Simulation summary

MACE-MPA-0 (machine-learned potential) predicts that Ta2PbBaO6 (P4/mmm) has a unit cell volume of 139.7 Å³, a number of formula units Z of 1 and a volume per atom of 13.97 Å³.
PET-MAD-S 1.6 (machine-learned potential) predicts that Rb4ZnCdPbSn (Cm) has a cell volume V of 666.4 Å³ and a number of formula units Z of 2.
SevenNet-l3i5 (machine-learned potential) predicts that ZnCd3O4 (Pm-3m) has a cell volume of 103.9 Å³ and a number of formula units Z of 1.
r2SCAN gives MgSn3 (I4/mmm) a unit cell volume (8 atoms) of 204.2 Å³.